Q: What does hybrid DFT (HSE06) give for a missing P atom in K3AlP2 (P-1) (site 2i at 0.41 0.41 0.96) (remark: further charges may be stable)?
A: The transition level above valence band (+3/+2) is 0.27 eV, the transition level below conduction band (+3/+2) is 1.14 eV, the transition level above valence band (+2/+1) is 0.71 eV, the transition level below conduction band (+2/+1) is 0.70 eV, the transition level above valence band (+1/0) is 1.36 eV and the transition level below conduction band (+1/0) is 0.04 eV.

Task: estimate the DFT (r2SCAN) result for Pt on the In site in amorphous In2O3 (mean over sites) (remark: the same calculation in HSE06 failed its lab check; a learned potential made the glass).
Answer: transition level above valence band (+1/0) 1.97 eV, transition level above valence band (0/-1) 1.48 eV and transition level above valence band (+1/-1) 1.72 eV

Task: estimate the r²SCAN with HSE06 band edges result for a missing Cu atom in AgCuGeSe3 (Cc).
Answer: transition level above valence band (0/-1) 0.16 eV and transition level below conduction band (0/-1) 0.29 eV

Task: estimate the r²SCAN with HSE06 band edges result for P on O's site in ZnInGaO4 (R3m) (site 3a at 0 0 0.1) (remark: further charges may be stable).
Answer: transition level above valence band (+1/-1) 2.96 eV and transition level below conduction band (+1/-1) 0.05 eV

Task: estimate the hybrid DFT (HSE06) result for F on the O site in NH4ScAs2O7 (P2_1/c) (site 4e at 0.15 0.6 0.02) (remark: The perfect crystal gains by a distortion that a defect or a carrier set off in another calculation, so it is probably unstable at 0 K, and these numbers are for the undistorted form).
Answer: transition level above valence band (+1/-1) 3.17 eV and transition level below conduction band (+1/-1) 2.72 eV

Q: What does DD-RSH-CAM give for a Ga antisite on the N site in Ca3Ga2N4 (C2/c) (site 8f at 0.12 0.33 0.02) (remark: further charges may be stable)?
A: The transition level above valence band (-1/-2) is 3.00 eV and the transition level below conduction band (-1/-2) is 0.54 eV.

Q: What does r²SCAN with HSE06 band edges give for vanadium on the Zn site in Zn5Se4S (R3m) (site 3a at 0 0 0.2)?
A: The transition level above valence band (+1/0) is 1.45 eV and the transition level below conduction band (+1/0) is 1.00 eV.

Q: What does DD-RSH-CAM give for Bi on Ti's site in anatase TiO2 (I41/amd)?
A: The transition level above valence band (+1/-1) is 3.04 eV and the transition level below conduction band (+1/-1) is 1.61 eV.

Q: What does r²SCAN with HSE06 band edges give for a missing Al atom in Al4SiO8 (C2/m) (site 4i at 0.46 0 0.28)?
A: The transition level above valence band (-2/-3) is 3.55 eV and the transition level below conduction band (-2/-3) is 3.08 eV.

Task: estimate the r²SCAN with HSE06 band edges result for interstitial H in Mg2NF (I41/amd).
Answer: transition level above valence band (+1/-1) 2.52 eV and transition level below conduction band (+1/-1) 1.08 eV

Task: estimate the DD-RSH-CAM result for a P antisite on the Ga site in GaAlP2 (I-42d).
Answer: transition level above valence band (+2/+1) 1.21 eV, transition level below conduction band (+2/+1) 1.19 eV, transition level above valence band (+1/0) 1.60 eV, transition level below conduction band (+1/0) 0.80 eV, transition level above valence band (0/-1) 2.16 eV and transition level below conduction band (0/-1) 0.24 eV

Task: estimate the DD-RSH-CAM result for As on the S site in Rb2S2 (P-62m) (site 4h at 1/3 2/3 0.18).
Answer: transition level above valence band (+1/0) 1.61 eV, transition level below conduction band (+1/0) 2.69 eV, transition level above valence band (0/-1) 3.13 eV and transition level below conduction band (0/-1) 1.17 eV